Simulation summary

When SrRh2B2 (Fddd) is calculated with r2SCAN+D3(BJ)-ATM, the volume of the unit cell is 598.6 Å³, the number of atoms in the cell is 40 and the volume per atom is 14.96 Å³.
When 2H-lanthanum dibromide is calculated with PBE+D3(BJ), the volume of the conventional unit cell is 197.2 Å³ and the number of atoms in the cell is 6.
We ran DFT-r2SCAN on YPtCuAl2 (I4mm) and found that its unit cell volume is 177.5 Å³, its number of atoms in the cell is 10 and its volume per atom is 17.75 Å³.
We ran r2SCAN+U on Na3SrFe2(PO4)3 (R-3c) and found that its volume of the unit cell (hexagonal axes) is 1562 Å³, its number of formula units Z is 6 and its volume per atom is 12.40 Å³.
We ran DFT-r2SCAN on RbAlBr3Cl3 (P1) and found that its unit cell volume (Z = 1) is 287.2 Å³.
We ran DFT-r2SCAN on Ba2GaF8 (P-1) and found that its unit cell volume is 161.3 Å³ and its number of atoms in the cell is 11.
We ran LC-ωPBE on BeZnSi2Sb2P2 (C2) and found that its unit cell volume is 333.0 Å³ and its number of formula units Z is 2.
When ThCu2As2 (P-3m1) is calculated with r2SCAN+rVV10, the unit cell volume is 97.85 Å³ and the number of atoms in the cell is 5.
When CrCdInF6 (P312) is calculated with MS-PBEl, the cell volume is 165.0 Å³ and the number of atoms in the cell is 9.
We ran DFT-r2SCAN on CdGe(PO4)2 (C2/m) and found that its cell volume V (24 atoms) is 273.4 Å³ and its volume per atom is 11.39 Å³.
When KCdMn2O8 (R-3) is calculated with DFT-r2SCAN, the unit cell volume (hexagonal axes) is 511.9 Å³, the number of formula units Z is 3 and the volume per atom is 14.22 Å³.
We ran r2SCAN+D3(BJ) on Hf3S3Se2Te (Cm) and found that its unit-cell volume (18 atoms) is 443.5 Å³ and its volume per atom is 24.64 Å³.